Computed values

| Compound | Symmetry | System | Theory | Remark | Result | measured |
|---|---|---|---|---|---|---|
| AgF3 | P6122, no. 178 | - | r2SCAN | - | energy offset between the first and second valence bands 0.22 eV | - |
| BaMoB2O6 | P-1, no. 2 | - | r2SCAN+U | - | second-order elastic constant C24 13.9 GPa; second-order elastic constant C25 -9.2 GPa; second-order elastic constant C26 6.8 GPa; second-order elastic constant C34 -0.1 GPa; second-order elastic constant C35 -1.1 GPa; second-order elastic constant C36 2.2 GPa | - |
| CaMgRa2Se4 | P2/m, no. 10 | - | PET-MAD-S 1.6+D3(BJ) (machine-learned potential) | - | minimum optical phonon frequency ω_min at the Γ point (imaginary modes negative) 46.55 cm-1 | - |
| MoO3 (010) | Cmcm, no. 63 | terminated by 2 O, with Mo beneath, from the bulk band edges | HSE06 | - | surface EA 6.28 eV | MoO3 (Pnma): surface electron affinity = 6.4 eV |
| CuY2Te | R3m, no. 160 | in the unit cell of Y2PdTe | LDA | - | near-Fermi-level density of states (DOS, window half-width ≈ 0.2 eV) 0.837 states/eV per atom; Fermi velocity averaged over the Fermi surface 2.732 10⁵ m/s | - |
| Ta2TiWC3 | R3m | - | PBEsol | - | resistivity ρ at 300 K 73.8 micro-ohm cm | - |
| MnBiO4 | I41/amd, no. 141 | - | r2SCAN+U | - | E_form -1.37 eV/atom | - |
| Pd3Ag2Au6 | C2/m | - | r2SCAN | - | ⟨q_Bader⟩(Pd) 0.03 e; ⟨q_Bader⟩(Ag) 0.27 e; ⟨q_Bader⟩(Au) -0.11 e | - |
| SnInTe | R-3m, no. 166 | hole transport | r2SCAN+SOC | The undoped crystal's own electrons and holes change the coefficient by 10 μV/K or more up to 10¹⁸ per cm³ at 300 K, up to 10¹⁹ at 600 K and up to 10¹⁹ at 900 K, and the second set's often at heavier doping and lower temperature too. Those values, of which some even have their sign reversed, hang on the gap, and on giving electrons and holes the same relaxation time. r2SCAN usually makes a gap too narrow. HSE06 gives these bands a gap of 0.20 eV | maximum PF/τ at room temperature 4.4 ×10¹⁰ W/(m K² s); maximum PF/τ at 600 K 9.6 ×10¹⁰ W/(m K² s); maximum PF/τ at 900 K 15 ×10¹⁰ W/(m K² s) | - |
| Pr2O2CN2 | P-3m1, no. 164 | at 300 kelvin | r2SCAN | - | lattice thermal conductivity (kL) 8.8 W/m-K; isotopically pure lattice thermal conductivity 8.9 W/m-K; κ_lat (grain size 100 nm) 6.3 W/m-K; lattice contribution to the thermal diffusivity 4.6 mm²/s; CV 1.91 MJ/(m³ K); Cv-weighted anharmonic phonon linewidth as % of frequency 2.5 | - |
| CuGe4SSe4 | R3m, no. 160 | - | LDA | doubtful: it includes the strain energy of another functional's geometry | E_form -0.22 eV/atom | - |
| PdLi2H2 | I4/mmm, no. 139 | - | r2SCAN | - | incompressibility 48 GPa | - |
| N2O14S3 | Cc, no. 9 | - | r2SCAN+rVV10 | - | energy offset between the first and second valence bands 0.00 eV | - |
| AlGaInAs3 | P63mc, no. 186 | - | PBEsol | - | minimum optical phonon frequency ω_min at the Γ point (imaginary modes negative) 30.12 cm-1 | - |
| NbSmNaKO5 | P4/nmm, no. 129 | - | r2SCAN | - | average vibrational frequency of the potassium atoms 107 cm-1; average vibrational frequency of the sodium atoms 239 cm-1; average vibrational frequency of the samarium atoms 128 cm-1; average vibrational frequency of the niobium atoms 278 cm-1; average vibrational frequency of the oxygen atoms 410 cm-1 | - |
| HfCa2GeO6 | I4/m, no. 87 | - | PBEsol | - | strong-absorption onset (α = 10 μm⁻¹) 5.257 eV; reflectance (589 nm) 12.91 %; n at 589 nm 2.122; extinction coefficient k at 589 nm 0.000 | - |
| NiNa5O4 | Pbca, no. 61 | - | r2SCAN+U | - | maximum local magnetic moment 1.90 μB; volume magnetization μ0M 0.00 T; energy advantage of parallel spin alignment over the best alternative arrangement -3 meV per magnetic atom | - |
| Ca2PN3 | Cmce, no. 64 | - | r2SCAN | - | mh* (∥ a) 0.43 m_0; hole effective mass along c 1.1 m_0; hole effective mass along b 9.6 m_0 | - |
| LaSe2O6 | C2/c, no. 15 | - | HSE06 | - | theoretical bandgap energy 0.00 eV | - |
| FeMgAs | P4/nmm, no. 129 | - | r2SCAN | - | incompressibility 92 GPa | - |
| CuB2C8N8 | C2/m, no. 12 | - | r2SCAN+rVV10 | - | nearest-neighbour bond length d(C–N) 1.15 Å; nearest-neighbour bond length d(B–C) 1.58 Å; nearest-neighbour bond length d(Cu–N) 1.96 Å | - |
| Ru4CuGa5 | P4/mmm | - | HSE06 | - | near-Fermi-level density of states (DOS, window half-width ≈ 0.2 eV) 0.356 states/eV per atom | - |
| AuNiZrSi2 | I-4m2, no. 119 | - | r2SCAN | - | ρ 8.766 g/cc; nearest-neighbor distance averaged over all atoms 2.461 Å; unit cell dimension a 3.850 Å; length of lattice vector c 10.30 Å; ⟨dNN⟩ (Au site, 4-fold coordination) 2.403 Å | - |
| ZnNi2Sr | R-3m, no. 166 | - | r2SCAN | - | Sr 4d contribution to N(EF) in states per eV per Sr atom 0.28; Ni 3d contribution to N(EF) in states per eV per Ni atom 0.60; Zn 3d contribution to N(EF) in states per eV per Zn atom 0.015 | - |